{"compound": "P63/mmc TaS2(0001) on Pm-3m MgAu(110), fit 3", "method": "r2SCAN+rVV10", "work of separation [J/m2]": 1.38, "shortest interfacial contact distance [Å]": 2.46, "contact potential difference [eV]": 1.85}
{"compound": "monoclinic In4SiO8", "space_group": "C2/m", "system": "under 8 GPa pressure", "method": "mBJ", "remark": "doubtful", "directional harmonic mean hole mass ⟨1/m_h*⟩⁻¹ [m_e]": 6.293}
{"compound": "triclinic C10H24Cl4CuN4S2", "space_group": "P-1", "method": "r2SCAN+rVV10", "dE_g/dP [meV/GPa]": -7.3, "calculated hydrostatic deformation potential of the gap (dE_g/dlnV) [eV]": 0.10, "calculated volume deformation potential of the minimum direct band gap [eV]": 0.12, "bulk modulus B [GPa]": 13.9}
{"compound": "Zr0.79Si0.21O2 glass", "method": "r2SCAN+rVV10", "remark": "a learned potential made the glass", "mean Born charge of O [e]": -2.40, "mean Born charge of Si [e]": 3.57, "mean Born charge of Zr [e]": 5.11}
{"compound": "orthorhombic Ba4Mn3O10(001)", "space_group": "Cmce", "system": "outermost layer half a layer of O, subsurface BaMnO2, Ba, 2 O, Mn, 2 O, Ba, BaMnO2, 2 O and Mn", "method": "r2SCAN+U", "outward relaxation of surface O atoms relative to the slab center [Å]": -0.28}
{"compound": "trigonal YCo2ZnGe2", "space_group": "P-3m1", "method": "DFT-r2SCAN", "mean atoms-in-molecules (AIM) basin volume for Y [Å³]": 15.7, "mean atoms-in-molecules (AIM) basin volume for Co [Å³]": 13.5, "mean atoms-in-molecules (AIM) basin volume for Zn [Å³]": 11.2, "mean atoms-in-molecules (AIM) basin volume for Ge [Å³]": 19.6}
{"compound": "monoclinic Sr3Ag4Ge2", "space_group": "C2/m", "method": "DFT-r2SCAN", "volume [Å^3/atom]": 26.3}
{"compound": "monoclinic CaMgCrO4F", "space_group": "C2/c", "method": "r2SCAN+U", "Curie–Weiss temperature [K]": 1.7}